compound; symmetry; functional; remark; result
mercury monobromide; P63mc; r²SCAN+D3(BJ); doubtful; "unit cell volume (4 atoms) 125.0 Å³; volume per atom 31.26 Å³"
Ca2P3Pt7Zr; I-4m2; r2SCAN; -; conventional cell volume (Z = 2) 448.7 Å³
TaBeB; P-6m2; r2SCAN; -; conventional cell volume (3 atoms) 29.61 Å³
BaFeO5Sr2; Immm; WC; doubtful; unit cell volume (Z = 2) 256.8 Å³
InB2P2As; P3m1; r2SCAN; -; "cell volume V 99.21 Å³; number of atoms in the cell 6; volume per atom 16.54 Å³"
Tl4Br3F2; C2/m; r²SCAN+rVV10; -; "unit cell volume 495.0 Å³; number of formula units Z 2; volume per atom 27.50 Å³"
Pd5ZnSe; P4/mmm; PET-MAD-S 1.6 (machine-learned potential); -; "volume of the unit cell 109.6 Å³; number of atoms in the cell 7"
O5SnW; Pm; PBEsol; -; "conventional cell volume 179.4 Å³; number of atoms in the cell 14; volume per atom 12.82 Å³"